Computed values

SOGGA gives HgS2Se2Zn3 (Pm, #6) a softest optical mode frequency at q = 0 (negative if unstable) of 30.67 cm^-1.
MACE-MPA-0 (machine-learned potential) gives intermetallic Ti6HfAl (P-6m2, #187) a softest optical mode frequency at q = 0 (negative if unstable) of 86.73 cm^-1.
GGA-PBEsol gives the magnesium lead tin sulfide Mg2Pb2SnS5 (R3m, #160) (pressure: 2 GPa) a softest optical mode frequency at q = 0 (negative if unstable) of 40.42 cm^-1.
DFT-LDA gives H2K2S (C2/c, #15) a softest optical mode frequency at q = 0 (negative if unstable) of -41.46 cm^-1.
GGA-PBEsol predicts that the lithium zinc gallium sulfide LiZn2GaS4 (I-42m, #121) (pressure: 5 GPa) has a softest optical mode frequency at q = 0 (negative if unstable) of 90.46 cm^-1, a mean electronic dielectric constant ε∞ of 5.655, a long-wavelength refractive index n∞ averaged over polarisation directions of 2.378 and a signed birefringence (nε − nω) of 0.025.
HSE gives Mg2Hg5S7 (R3m) (+4.5% shear strain between [0001] and [1-100]) a softest optical mode frequency at q = 0 (negative if unstable) of 16.83 cm^-1.
GGA-PBEsol gives V2Al3 (C2/m) (-1% uniaxial strain along [001]) a softest optical mode frequency at q = 0 (negative if unstable) of 193.7 cm^-1.
HSE predicts that HfTiRu2 (Fm-3m) has a softest optical mode frequency at q = 0 (negative if unstable) of 182.0 cm^-1.
GGA-PBEsol predicts that As2CdCuP2Sr4 (Pm, #6) has a softest optical mode frequency at q = 0 (negative if unstable) of 43.37 cm^-1.
rVV10 gives the hafnium tin sulfide HfSnS4 (P-3m1, #164) a softest optical mode frequency at q = 0 (negative if unstable) of 24.63 cm^-1, a κl,avg (300 K) of 7.904 W/(m K), an in-plane (⊥ c) lattice thermal conductivity at 300 K of 11.03 W/(m K) and a directionally averaged lattice thermal conductivity at 300 K without isotope scattering of 8.012 W/(m K).
PET-OMat-S (machine-learned potential) predicts that the yttrium iridium phosphide YIrP2 (I-4m2, #119) has a softest optical mode frequency at q = 0 (negative if unstable) of 98.10 cm^-1.
GGA-PBEsol gives L12 NbRu3 (uniaxial [001] strain of +2%) a softest optical mode frequency at q = 0 (negative if unstable) of 138.5 cm^-1.
GGA-PBEsol predicts that Ta2O5 (tantala) (Pmmn, #59) (uniaxial [010] strain of -1.5%) has a softest optical mode frequency at q = 0 (negative if unstable) of 23.64 cm^-1, a κl,avg (300 K) of 10.89 W/(m K) and a directionally averaged lattice thermal conductivity at 300 K without isotope scattering of 10.90 W/(m K). In the lab, Ta2O5 (phase not stated) shows a thermal conductivity of 0.12 W/(m K) (cross-plane, 0.5-2.0 um sputtered film on silicon).
GGA-PBEsol predicts that the rubidium zinc phosphide RbZn4P3 (R-3m, #166) has a softest optical mode frequency at q = 0 (negative if unstable) of 43.61 cm^-1.
HSE gives As2Ba2OSr2 (I4/mmm, #139) a softest optical mode frequency at q = 0 (negative if unstable) of 61.28 cm^-1.
r²SCAN gives MgSe2Te2Zn3 (P3m1, #156) a softest optical mode frequency at q = 0 (negative if unstable) of 31.86 cm^-1.
PET-MAD-S 1.6+D3(BJ) (machine-learned potential) gives PoSe4Te (P2/m, #10) (sheared by +1.8% between the [100] and [010] axes) a softest optical mode frequency at q = 0 (negative if unstable) of 19.79 cm^-1.
Stillinger-Weber (force field) predicts that Cd2Hg2S2SeTe (Pm, #6) (uniaxial [010] strain of +2%) has a softest optical mode frequency at q = 0 (negative if unstable) of 51.95 cm^-1.
GGA-PBEsol predicts that the lanthanum iron antimonide La3FeSb (P4mm, #99) has a softest optical mode frequency at q = 0 (negative if unstable) of 41.91 cm^-1.
PET-OMat-S (machine-learned potential) predicts that intermetallic Zr2AuZn (Cmmm, #65) has a softest optical mode frequency at q = 0 (negative if unstable) of 44.52 cm^-1.
MACE-MPA-0 (machine-learned potential) predicts that YVIr2Al (I-4m2) has a softest optical mode frequency at q = 0 (negative if unstable) of 86.06 cm^-1.
r²SCAN predicts that β-tin (I41/amd, #141) has a softest optical mode frequency at q = 0 (negative if unstable) of 48.65 cm^-1.
GGA-PBEsol gives the yttrium iridium oxide Y3IrO (Cmcm, #63) a softest optical mode frequency at q = 0 (negative if unstable) of 68.25 cm^-1.
MACE-MPA-0 (machine-learned potential) predicts that GeS2 (germanium disulfide) (I-42d, #122) (under biaxial strain of +1.2% in the (110) plane) has a softest optical mode frequency at q = 0 (negative if unstable) of 83.05 cm^-1.
rVV10 predicts that the cadmium thallium fluoride CdTlF6 (P-1, #2) (remark: doubtful: it relaxed to a cell whose proportions differ from the given one's by over 8%) has a softest optical mode frequency at q = 0 (negative if unstable) of 84.74 cm^-1.
PET-OMAD-S+D3(BJ) (machine-learned potential) gives W2Mo2S7Se (P3m1) (-0.75% biaxial strain in the (0001) plane) a softest optical mode frequency at q = 0 (negative if unstable) of 23.60 cm^-1.
GGA-PBEsol predicts that the magnesium zirconium nitride MgZrN2 (R-3m, #166) (under biaxial strain of -3% in the (0001) plane) has a softest optical mode frequency at q = 0 (negative if unstable) of 177.6 cm^-1, a κl,avg (300 K) of 26.33 W/(m K), an in-plane (⊥ c) lattice thermal conductivity at 300 K of 30.99 W/(m K) and a directionally averaged lattice thermal conductivity at 300 K without isotope scattering of 27.96 W/(m K).
r²SCAN gives AsIn3PSb (P3m1, #156) a softest optical mode frequency at q = 0 (negative if unstable) of 26.48 cm^-1.
GGA-PBEsol predicts that intermetallic Nb4Cu (Fmmm, #69) has a softest optical mode frequency at q = 0 (negative if unstable) of 70.43 cm^-1.
r²SCAN predicts that intermetallic Ti3Pd5 (P4/mmm, #123) (under biaxial strain of -1.6% in the (110) plane) has a softest optical mode frequency at q = 0 (negative if unstable) of 60.42 cm^-1.
PBE0 gives the indium aluminum phosphide In2Al3P5 (I-4m2, #119) (pressure: 1 GPa) a softest optical mode frequency at q = 0 (negative if unstable) of 62.27 cm^-1.
GGA-PBEsol gives TiMo2Ru (Immm) a softest optical mode frequency at q = 0 (negative if unstable) of 164.7 cm^-1, an e-ph coupling constant of 0.434 and an electronic mean free path ℓ at 300 K of 8.529 nm.